Simulation summary

## NiBeSi (Pnma)
PBEsol results
net magnetic moment: 0.00 μB per formula unit

## chromium dinitride (P63/mmc, hexagonal)
r2SCAN results
net magnetic moment: 0.00 μB per formula unit

## Ga3Ba2Ge (P-6m2, hexagonal)
r2SCAN results
net magnetic moment: 0.00 μB per formula unit

## Cu3CsOTe (P3m1, trigonal)
r2SCAN results
net magnetic moment: 0.00 μB per formula unit

## AlNiO2 (C2/m, monoclinic)
r2SCAN results
net magnetic moment: 0.00 μB per formula unit

## VZr2HfN4 (Cm, monoclinic)
PBEsol results
net magnetic moment: 0.00 μB per formula unit

## GaV5C2 (Immm, orthorhombic)
r²SCAN+rVV10 results
net magnetic moment: 0.00 μB per formula unit

## IrZr (Pm-3m, cubic)
optB88-vdW results
net magnetic moment: 0.00 μB per formula unit